Computed values

Ba$_4$PtTi$_3$O$_{12}$ (P3m1, trigonal) by r2SCAN -> mean atomic volume 13.3 Å^3/atom
La$_2$Ni$_4$InP$_3$ (P$\bar{4}$m2, tetragonal) by r2SCAN -> per-atom electron population of the occupied In(5s) states 1.2, occupied In 5s band centre relative to E$_F$ -6.10 eV, per-atom electron population of the occupied In(5p) states 2.1, per-atom electron population of the occupied P(3p) states 3.8, occupied P 3p band centre relative to E$_F$ -4.15 eV
Na$_3$SmBr$_6$ (R$\bar{3}$, rhombohedral) by r2SCAN+rVV10 -> phonon free energy at 50 K 18 meV atom⁻¹, phonon free energy at 100 K 11 meV atom⁻¹, phonon free energy at 200 K -19 meV atom⁻¹, phonon free energy at 298 K -61 meV atom⁻¹, phonon free energy at 600 K -233 meV atom⁻¹, phonon free energy at 1000 K -521 meV atom⁻¹
Ag$_2$CdSnSeS$_3$ (Cm, monoclinic) by r2SCAN with spin–orbit coupling -> valence-band spin-splitting energy 3 meV, valence-band spin-splitting constant 0.11 eV Å, spin splitting of the conduction band 3 meV, CB spin-splitting coefficient α 0.33 eV Å
Ca1 Re1 Sb2 (P4/nmm), lattice parameters set to CaMnSb2 values by PBEsol -> electronic density of states near the Fermi level (within about 0.2 eV) 0.694 states/eV per atom
EuBiW$_2$O$_9$ (Pnma, orthorhombic) by B3LYP -> heat of formation -2.37 eV per atom
Zr$_2$Fe$_2$Al (C2/m, monoclinic) by HISS -> calculated band gap 0.00 eV
Pd$_2$Cu$_2$Al$_3$ (R$\bar{3}$m, rhombohedral) by r2SCAN -> average Bader charge of Pd -1.91 e, average Bader charge of Cu -0.48 e, average Bader charge of Al 1.60 e